At the r2SCAN level, a neutral missing S atom (site 8 of 8) in a sheet of HfS8TiZr2 (36-atom supercell, referenced to the pure elements) shows a defect formation enthalpy ΔH_f of 2.89 eV.
According to LDA, neutral interstitial H in monoclinic Hf3S7TeZr (space group Pm, no. 6) (24-atom supercell, referenced to the pure elements) (remark: doubtful: it includes the strain energy of another functional's geometry) has a defect formation enthalpy ΔH_f of 0.34 eV.
According to HSE06, a neutral Y vacancy (4-fold site) in Y3Zn (space group P4/mmm) (32-atom cell, Y-rich) (remark: doubtful: it includes the strain energy of another functional's geometry) has a defect formation enthalpy ΔH_f of 2.20 eV.
According to WC, a neutral Li vacancy in LiMnAsO5 (space group P-1) (32-atom cell, from the pure elements) (remark: doubtful: it includes the strain energy of another functional's geometry) has a defect formation enthalpy ΔH_f of 4.75 eV.
At the r2SCAN level, a neutral missing Y atom in rhombohedral C3Fe17Y2 (space group R-3m, no. 166) (Y-rich) shows a defect formation enthalpy ΔH_f of 5.19 eV.
At the r2SCAN+rVV10 level, neutral Te on the Pt site (site 3 of 3) in trigonal Pt3Se6TaTe2 (space group P3m1, no. 156) (36-atom supercell, referenced to the pure elements) (remark: doubtful: it includes the strain energy of another functional's geometry) shows a defect formation enthalpy ΔH_f of 1.80 eV.
According to HSE06, neutral interstitial Ga in tetragonal Ca2Ga3Ir4Sn (space group P-4m2, no. 115) (30-atom supercell, referenced to the pure elements) (remark: doubtful: it includes the strain energy of another functional's geometry) has a defect formation enthalpy ΔH_f of 0.59 eV.
At the r2SCAN level, a neutral missing Si atom in tetragonal B2MgSi (space group P42/mmc, no. 131) (Si-rich) shows a defect formation enthalpy ΔH_f of 2.22 eV.